formula, symmetry, functional, lowest optical phonon frequency at Γ (imaginary shown as negative) [1/cm]
SrBi2Sc2O7, "R32, #155", MACE-MPA-0 (machine-learned potential), -61.39